DFT results

Calculations on CdLi<sub>4</sub>As<sub>2</sub> (R-3m, #166) with PET-OMAD-S (machine-learned potential) (remark: without LO-TO splitting) yield an ω<sub>max</sub>(Γ) of 400 cm-1.

Calculations on K<sub>3</sub>BiTe<sub>3</sub> (P2<sub>1</sub>3, #198) with r2SCAN yield a density of 4.14 g cm⁻³, an E<sub>compound</sub> − E<sub>competing</sub> phases of -18 meV atom⁻¹ and a cohesive energy of the solid of 2.63 eV per atom.